LaTi3 (space group P-6m2, no. 187) was studied in DFT-PBEsol, where its cell volume (4 atoms) equals 79.56 Å³. Within HSE06+D3, C6H4O4 (space group P2_1/c, no. 14) is found to have a cell volume of 281.9 Å³ and a number of formula units Z of 2. Sn2ZnN (space group P6_3/mmc, no. 194) was studied in vdW-DF-cx, where its cell volume equals 143.7 Å³ and its number of atoms in the cell equals 8. Within PET-OMAD-S (machine-learned potential), PtTl4 (space group Im-3m, no. 229) is found to have a cell volume (10 atoms) of 278.6 Å³. Ca4PbTi3O12 (space group P21/c) was studied in DFT-PBEsol, where its cell volume equals 467.6 Å³ and its number of formula units Z equals 2. Within DFT-r2SCAN, YFe2Al3 (space group Cmcm) is found to have a cell volume of 401.5 Å³ and a number of atoms in the cell of 24. CeCoGe3 (space group I4mm, no. 107) was studied in DFT-PBEsol, where its cell volume equals 174.3 Å³ and its number of formula units Z equals 2. Within SG4, Y3LuB4 (space group Cm) is found to have a cell volume (16 atoms) of 278.1 Å³. Within DFT-PBEsol, BaAl2SnO6 (space group R-3, no. 148) is found to have a cell volume (hexagonal axes) of 424.5 Å³ and a number of formula units Z of 3. Within DFT-PBEsol, BaIn2AgZn (space group I4mm) is found to have a cell volume (10 atoms) of 251.0 Å³ and a volume per atom of 25.10 Å³. Within DFT-PBEsol, TiV3Rh4 (space group I4/mmm, no. 139) is found to have a cell volume (16 atoms) of 217.3 Å³. Within DFT-r2SCAN, Li2IrH2 (space group I4/mmm, no. 139) is found to have a cell volume (Z = 2) of 89.80 Å³.